Calculated properties

Task: estimate the DFT-r2SCAN result for Ba2ZrTiN4 in P4mm, #99 (T = 300 K).
Answer: intragranular κ_lat along the a axis (grain size 100 nm) 4.7 W m⁻¹ K⁻¹, lattice thermal conductivity along the b axis within a single 100 nm grain 4.7 W m⁻¹ K⁻¹ and phonon thermal conductivity in the c direction inside one 100 nm grain 2.6 W m⁻¹ K⁻¹

Q: What does r²SCAN+rVV10 give for ZrP2Se6 in R3, #146 (T = 600 K)?
A: The intragranular κ_lat along the a axis (grain size 100 nm) is 1.1 W m⁻¹ K⁻¹, the lattice thermal conductivity along the b axis within a single 100 nm grain is 1.1 W m⁻¹ K⁻¹ and the phonon thermal conductivity in the c direction inside one 100 nm grain is 0.33 W m⁻¹ K⁻¹.